Computed values

- Ta3N2S [P63/mmc]: MACE-MPA-0 (machine-learned potential) cell volume per atom 12.2 A^3/atom
- Au4Ca5Pb [P4/mmm]: PBEsol cell volume per atom 24.0 A^3/atom